Simulation summary

formula; symmetry; method; result
As3O4I; No. 13; r²SCAN; "unit cell volume 277.1 Å³; number of formula units Z 2; volume per atom 17.32 Å³"
MoTaS4; P-6m2; LDA; "unit cell volume 104.8 Å³; number of atoms in the cell 6"
AlThSbO6; No. 149; r²SCAN; "unit cell volume 113.0 Å³; number of formula units Z 1"
Pd2IrO6; Pnnm; r²SCAN; unit cell volume (Z = 2) 191.0 Å³
Hf3AuGa3; C2/m; r²SCAN; unit cell volume (28 atoms) 512.1 Å³
Sc6SiGe2Se3; C2/m; r²SCAN; unit cell volume (Z = 2) 499.4 Å³
magnesium carbodiimide; No. 166; PET-OMat-S (machine-learned potential); unit cell volume (hexagonal axes, 12 atoms) 134.4 Å³
BaLa5Sb6; No. 12; MACE-MPA-0 (machine-learned potential); unit cell volume (Z = 2) 884.0 Å³
CsBaBiTeO6; No. 216; r²SCAN; unit cell volume (Z = 4) 631.6 Å³
Pb2Sn2HgS5; No. 8; r²SCAN; unit cell volume (Z = 2) 517.3 Å³
AlB2P2As; No. 119; PET-OMAD-S+D3(BJ) (machine-learned potential); "unit cell volume 175.2 Å³; number of atoms in the cell 12"
K2GaAlO4; No. 82; r²SCAN; "unit cell volume 235.4 Å³; number of formula units Z 2"
SbCl5·H2O; No. 1; optB86b-vdW; "unit cell volume (Z = 1) 204.4 Å³; volume per atom 22.71 Å³"
GaSbF8; C2/m; r²SCAN; "unit cell volume 265.0 Å³; number of atoms in the cell 20"
Sc2PdZn6; C2/m; r²SCAN; "unit cell volume 291.9 Å³; number of formula units Z 2"
Sr3Ga4; Immm; r²SCAN; "unit cell volume 403.5 Å³; number of formula units Z 2; volume per atom 28.82 Å³"
zinc metasilicate; No. 30; r2SCAN+D3(BJ)-ATM; "unit cell volume 172.0 Å³; number of formula units Z 4"
MgZrNi2Bi2; No. 122; r²SCAN; "unit cell volume 480.7 Å³; number of formula units Z 4; volume per atom 20.03 Å³"
ordered Zr0.5Ti0.5S2; No. 10; HSE06+D3; "unit cell volume 117.7 Å³; number of atoms in the cell 6"
P2O2Se; I4/mmm; HSE06; "unit cell volume 122.3 Å³; number of formula units Z 2"
AuScO2; P63/mmc; r²SCAN; unit cell volume (8 atoms) 110.4 Å³
TiGe; No. 164; PET-MAD-S 1.6 (machine-learned potential); unit cell volume (Z = 4) 165.3 Å³
CoPd4In; No. 65; PET-OMat-S (machine-learned potential); "unit cell volume 185.6 Å³; number of atoms in the cell 12"
Co6Ge2Si; No. 38; r²SCAN; unit cell volume (18 atoms) 204.7 Å³
Bi6RuO12; No. 2; r²SCAN; "unit cell volume 284.8 Å³; number of formula units Z 1"
nickel; No. 225; PBE; "unit cell volume 43.52 Å³; number of atoms in the cell 4"
SrPt2Cd4; No. 136; r²SCAN; "unit cell volume 306.9 Å³; number of atoms in the cell 14; volume per atom 21.92 Å³"
K2Pt; P63/mmc; r²SCAN; "unit cell volume 178.4 Å³; number of formula units Z 2"
TaMoW2; No. 123; PBEsol; "unit cell volume 63.98 Å³; number of atoms in the cell 4; volume per atom 16.00 Å³"
CaNiGeSi2; No. 107; HSE06; "unit cell volume 165.8 Å³; number of atoms in the cell 10"
MgMn2As2; No. 164; r²SCAN; unit cell volume (Z = 1) 97.55 Å³
Tm3Y2Pt4; No. 14; r²SCAN; "unit cell volume 401.8 Å³; number of atoms in the cell 18"